{"formula": "BaBiAs", "sg": "C2/m", "xc": "r2SCAN+rVV10", "unit cell volume (Z = 4) [Å³]": 423.6}
{"formula": "PbSnSe₂", "sg": "P1̄", "xc": "rev-vdW-DF2", "unit cell volume (16 atoms) [Å³]": 444.6}
{"formula": "ZnIn2Ga2As4Te", "sg": "R3m", "xc": "r2SCAN+rVV10", "unit cell volume (hexagonal axes) [Å³]": 775.8, "number of formula units Z": 3, "volume per atom [Å³]": 25.86}
{"formula": "YSI", "sg": "Pmmn", "xc": "r2SCAN+D4", "unit cell volume (6 atoms) [Å³]": 208.6}
{"formula": "SnSi7", "sg": "R3", "xc": "GFN1-xTB (tight binding)", "unit cell volume (hexagonal axes) [Å³]": 493.0, "number of atoms in the cell": 24}
{"formula": "WSi", "sg": "P4/nmm", "xc": "r²SCAN", "unit cell volume [Å³]": 55.96, "number of formula units Z": 2}
{"formula": "Cs₃RbLi₄Si₂O₈", "sg": "P1", "xc": "SevenNet-0+D3(BJ) (machine-learned potential)", "unit cell volume (18 atoms) [Å³]": 278.1, "volume per atom [Å³]": 15.45}
{"formula": "Ba₂ZrTiO₆", "sg": "Amm2", "xc": "PBE", "unit cell volume [Å³]": 292.5, "number of formula units Z": 2}
{"formula": "BiSbAs2O8", "sg": "Pm", "xc": "r2SCAN+D4", "unit cell volume (12 atoms) [Å³]": 174.8}
{"formula": "Hf₃Sc₃Rh₄In₆", "sg": "Amm2", "xc": "PBEsol", "unit cell volume (Z = 2) [Å³]": 613.6}
{"formula": "C₂₀H₂₂N₂O", "sg": "P1", "xc": "r2SCAN+rVV10", "unit cell volume (Z = 1) [Å³]": 405.0}
{"formula": "AgV₂O₅", "sg": "Pnma", "xc": "r2SCAN+U", "unit cell volume [Å³]": 429.1, "number of formula units Z": 4}